Calculated properties

Nb6CN5 in P-31m by r²SCAN => conventional cell volume (12 atoms) 128.7 Å³, volume per atom 10.72 Å³
HgGa2S4 in I-4 by HSE06+D3 => unit-cell volume 305.2 Å³, number of atoms in the cell 14
Cu3Ti5 in P-4m2 by GGA-PBEsol => cell volume V (Z = 1) 114.3 Å³
PtSrSi3 in I4mm by PET-OMAD-S (machine-learned potential) => volume of the unit cell 181.6 Å³, number of atoms in the cell 10
Mg4La in Immm by r²SCAN => volume of the unit cell 263.8 Å³, number of atoms in the cell 10, volume per atom 26.38 Å³
SnGe4O9 in C2 by HSE => conventional cell volume (28 atoms) 360.1 Å³, volume per atom 12.86 Å³
Mo6Co6C in Fd-3m by r²SCAN => volume of the unit cell (Z = 8) 1291 Å³, volume per atom 12.41 Å³
ZrGeSi4N8 in Pm by GGA-PBEsol => conventional cell volume 165.0 Å³, number of formula units Z 1
Pb3Zr5Si in P6_3/mcm by r²SCAN => cell volume (18 atoms) 396.4 Å³
Hf2S3O in P2_1 by GGA-PBE => cell volume 230.4 Å³, number of atoms in the cell 12, volume per atom 19.20 Å³
Np3CsO9 in P-1 by r2SCAN+U => conventional cell volume 231.3 Å³, number of atoms in the cell 13, volume per atom 17.79 Å³
Sc6O3N2 in C2/m by HSE => unit cell volume (Z = 2) 268.1 Å³, volume per atom 12.19 Å³